Calculated properties

Calculations on V₂NbAg₂S₆ [P-1] with DFT-r2SCAN yield a zz component of the V electric-field-gradient tensor in its principal axis system of -3.93 ×10²¹ V/m², a (Vxx − Vyy)/Vzz at the V site of 0.66, an absolute value of eQV_zz/h at the vanadium nucleus of 4.94 MHz and a highest pure quadrupole resonance frequency of vanadium of 1.01 MHz. Calculations on BaCoNbO5 [C2/c] with r²SCAN+U yield a zz component of the Ba electric-field-gradient tensor in its principal axis system of 17.6 ×10²¹ V/m², a (Vxx − Vyy)/Vzz at the Ba site of 0.06, an absolute value of eQV_zz/h at the barium nucleus of 100 MHz, a highest pure quadrupole resonance frequency of barium of 50.3 MHz, a zz component of the Co electric-field-gradient tensor in its principal axis system of -14.4 ×10²¹ V/m² and a (Vxx − Vyy)/Vzz at the Co site of 0.62. With r²SCAN+rVV10, we obtain for BaAu2GeS4 [I222] a zz component of the Ba electric-field-gradient tensor in its principal axis system of -7.64 ×10²¹ V/m², a (Vxx − Vyy)/Vzz at the Ba site of 0.69, an absolute value of eQV_zz/h at the barium nucleus of 43.6 MHz and a highest pure quadrupole resonance frequency of barium of 23.5 MHz. Calculations on AlCu₂Hf₂ [P4/mbm] with DFT-r2SCAN yield a zz component of the Hf electric-field-gradient tensor in its principal axis system of -20.8 ×10²¹ V/m², a (Vxx − Vyy)/Vzz at the Hf site of 0.59, an absolute value of eQV_zz/h at the hafnium nucleus of 1693 MHz, a highest pure quadrupole resonance frequency of hafnium of 349 MHz, a zz component of the Cu electric-field-gradient tensor in its principal axis system of 2.08 ×10²¹ V/m² and a (Vxx − Vyy)/Vzz at the Cu site of 0.34. With r²SCAN+rVV10, we obtain for ZnSr₂O₂Br₂ [I4/mmm] a zz component of the Br electric-field-gradient tensor in its principal axis system of 2.78 ×10²¹ V/m², a (Vxx − Vyy)/Vzz at the Br site of 0.00, an absolute value of eQV_zz/h at the bromine nucleus of 20.7 MHz and a highest pure quadrupole resonance frequency of bromine of 10.4 MHz. Calculations on LuIrGe [Pnma] with DFT-r2SCAN yield a zz component of the Lu electric-field-gradient tensor in its principal axis system of -9.65 ×10²¹ V/m², a (Vxx − Vyy)/Vzz at the Lu site of 0.27, an absolute value of eQV_zz/h at the lutetium nucleus of 815 MHz, a highest pure quadrupole resonance frequency of lutetium of 173 MHz, a zz component of the Ge electric-field-gradient tensor in its principal axis system of 4.74 ×10²¹ V/m² and a (Vxx − Vyy)/Vzz at the Ge site of 0.47. With DFT-r2SCAN, we obtain for La₁₀Ge₃Sb₃ [P-62m] a zz component of the Ge electric-field-gradient tensor in its principal axis system of 4.56 ×10²¹ V/m², a (Vxx − Vyy)/Vzz at the Ge site of 0.87, an absolute value of eQV_zz/h at the germanium nucleus of 21.6 MHz, a highest pure quadrupole resonance frequency of germanium of 3.37 MHz, a zz component of the Sb electric-field-gradient tensor in its principal axis system of 6.42 ×10²¹ V/m² and a (Vxx − Vyy)/Vzz at the Sb site of 0.31. Calculations on ZnPt₂La [R-3m] with DFT-r2SCAN yield a zz component of the La electric-field-gradient tensor in its principal axis system of -8.86 ×10²¹ V/m², a (Vxx − Vyy)/Vzz at the La site of 0.00, an absolute value of eQV_zz/h at the lanthanum nucleus of 44.1 MHz, a highest pure quadrupole resonance frequency of lanthanum of 9.46 MHz, a zz component of the Zn electric-field-gradient tensor in its principal axis system of 7.30 ×10²¹ V/m² and a (Vxx − Vyy)/Vzz at the Zn site of 0.00. Calculations on LaAs2P3 [P21/m] with DFT-r2SCAN yield a zz component of the La electric-field-gradient tensor in its principal axis system of 9.37 ×10²¹ V/m², a (Vxx − Vyy)/Vzz at the La site of 0.43, an absolute value of eQV_zz/h at the lanthanum nucleus of 46.7 MHz, a highest pure quadrupole resonance frequency of lanthanum of 9.81 MHz, a zz component of the As electric-field-gradient tensor in its principal axis system of -28.2 ×10²¹ V/m² and a (Vxx − Vyy)/Vzz at the As site of 0.59. Calculations on ScCu₆O₈ [Fm-3m] with DFT-r2SCAN yield a zz component of the Cu electric-field-gradient tensor in its principal axis system of 0.80 ×10²¹ V/m², a (Vxx − Vyy)/Vzz at the Cu site of 0.32, an absolute value of eQV_zz/h at the copper nucleus of 4.23 MHz, a highest pure quadrupole resonance frequency of copper of 2.15 MHz, a zz component of the Sc electric-field-gradient tensor in its principal axis system of -0.56 ×10²¹ V/m² and a (Vxx − Vyy)/Vzz at the Sc site of 0.01. With DFT-r2SCAN, we obtain for Cu₁₅Ni₂Sr₂ [R-3m] a zz component of the Sr electric-field-gradient tensor in its principal axis system of 1.51 ×10²¹ V/m², a (Vxx − Vyy)/Vzz at the Sr site of 0.00, an absolute value of eQV_zz/h at the strontium nucleus of 11.1 MHz, a highest pure quadrupole resonance frequency of strontium of 1.85 MHz, a zz component of the Ni electric-field-gradient tensor in its principal axis system of 1.44 ×10²¹ V/m² and a (Vxx − Vyy)/Vzz at the Ni site of 0.00. With DFT-r2SCAN, we obtain for SrMg3Pd [P21/m] a zz component of the Sr electric-field-gradient tensor in its principal axis system of -3.54 ×10²¹ V/m², a (Vxx − Vyy)/Vzz at the Sr site of 0.65, an absolute value of eQV_zz/h at the strontium nucleus of 26.1 MHz, a highest pure quadrupole resonance frequency of strontium of 4.19 MHz, a zz component of the Pd electric-field-gradient tensor in its principal axis system of 6.72 ×10²¹ V/m² and a (Vxx − Vyy)/Vzz at the Pd site of 0.02. Calculations on Rh₅Ti₄Hf [P4/mmm] with DFT-r2SCAN yield a zz component of the Hf electric-field-gradient tensor in its principal axis system of -14.2 ×10²¹ V/m², a (Vxx − Vyy)/Vzz at the Hf site of 0.00, an absolute value of eQV_zz/h at the hafnium nucleus of 1158 MHz and a highest pure quadrupole resonance frequency of hafnium of 248 MHz. Calculations on NbAgTl₂Se₄ [Fddd] with r²SCAN+rVV10 yield a zz component of the Tl electric-field-gradient tensor in its principal axis system of -3.65 ×10²¹ V/m², a (Vxx − Vyy)/Vzz at the Tl site of 0.92, a zz component of the Ag electric-field-gradient tensor in its principal axis system of -4.43 ×10²¹ V/m², a (Vxx − Vyy)/Vzz at the Ag site of 0.41, a zz component of the Nb electric-field-gradient tensor in its principal axis system of 1.66 ×10²¹ V/m² and a (Vxx − Vyy)/Vzz at the Nb site of 0.94. Calculations on Zr₃SiC₂ [P6₃/mmc] with DFT-r2SCAN yield a zz component of the Si electric-field-gradient tensor in its principal axis system of -8.45 ×10²¹ V/m², a (Vxx − Vyy)/Vzz at the Si site of 0.00, a zz component of the C electric-field-gradient tensor in its principal axis system of 0.27 ×10²¹ V/m² and a (Vxx − Vyy)/Vzz at the C site of 0.00. Calculations on C₁₂H₁₂Cl₂N₂Zn [P2₁/m] with r²SCAN+rVV10 yield a zz component of the N electric-field-gradient tensor in its principal axis system of -6.05 ×10²¹ V/m², a (Vxx − Vyy)/Vzz at the N site of 0.13, an absolute value of eQV_zz/h at the nitrogen nucleus of 2.99 MHz, a highest pure quadrupole resonance frequency of nitrogen of 2.34 MHz, a zz component of the Zn electric-field-gradient tensor in its principal axis system of 4.44 ×10²¹ V/m² and a (Vxx − Vyy)/Vzz at the Zn site of 0.51.